First-principles data

Calculations on CdHgZnTe3 (Imm2) with DFT-r2SCAN yield a calculated smallest direct gap of 0.647 eV. Calculations on Au(111) deposited on TiC(001) with r²SCAN+rVV10 yield a work of separation of 1.83 J/m², a work of adhesion (at most twice the metal's surface energy) of 1.83 J/m², a contact angle of 60 degrees and a spacing of 2.28 Å. Calculations on CdTeO4 (Pmn2_1) with DFT-PBEsol yield a volume of 14.7 Å³/atom. With DFT-r2SCAN, we obtain for Sr2Ca2Ni3C5 (C2/m) a resistivity times mean free path along worst axis of 150 ×10⁻¹⁶ Ω m². With DFT-PBEsol, we obtain for La2TaNbN4O2 (Pm) (on the lattice of Y2TaNbN4O2) an electron effective mass of 0.80 m_e. Calculations on Y3ScMg12 (P4/mmm) with DFT-r2SCAN yield a resistivity times mean free path along worst axis of 14.2 ×10⁻¹⁶ Ω m². Calculations on Ba2ZnO3(001) on CaCN2(01-12) with r²SCAN+rVV10 yield a work of separation of 1.02 J/m², a shortest distance across of 2.19 Å and an interface dipole of -0.61 eV. Calculations on Cd3HgZn2Te6 (P3m1) with GW (G0W0@r²SCAN) yield a calculated smallest direct gap of 1.100 eV. Calculations on LaCu4P3 (P4/nmm) with DFT-r2SCAN yield a mean interband ε2 from 800 to 2500 nm of 7.4. Calculations on Mg3CuSi2 (Pnma) with DFT-r2SCAN yield a width of hyperbolic range of 0.00 eV and a mean interband ε2 from 800 to 2500 nm of 34. With DFT-r2SCAN, we obtain for LiNbO3-type LiOsO3 (R3c) an electrons per atom (filled shells, Os 5d) of 5.3, a band centre from the valence band top (filled shells, Os 5d) of -4.57 eV, an electrons per atom (filled shells, O 2p) of 4.9 and a band centre from the valence band top (filled shells, O 2p) of -4.47 eV. Calculations on Eu4Ir (I4_1/amd) with DFT-r2SCAN yield a plasma frequency of 1.86 eV, a rms Fermi velocity of 2.31 ×10⁵ m/s, a resistivity times mean free path of 38.0 ×10⁻¹⁶ Ω m², a lowest plasma frequency of 1.83 eV, a highest plasma frequency of 1.87 eV and a resistivity times mean free path along best axis of 36.8 ×10⁻¹⁶ Ω m². Calculations on VAgAl (P4/nmm) with DFT-r2SCAN yield an elastic constant (C11) of 202 GPa, an elastic constant (C12) of 116 GPa, an elastic constant (C13) of 95.9 GPa, an elastic constant (C33) of 175 GPa, an elastic constant (C44) of 84.0 GPa and an elastic constant (C66) of 102 GPa. Calculations on Ge_{Ca} in Ca2GeO4 (Pnma) (site 4a at 0 0 0) with DFT-HSE06 (remark: further charges may be stable) yield a transition level above valence band (+2/0) of 3.19 eV and a transition level below conduction band (+2/0) of 2.30 eV. With MS-PBEl, we obtain for Cd3PClI2 (Pm) a formation energy of -0.52 eV/atom. Calculations on MnTiVO4 (Cm) (+1.6% biaxial strain in the (010) plane) with DFT-r2SCAN yield a spin polarisation near the Fermi level of -17.74 % and a largest spin moment on one atom of 4.377 μB.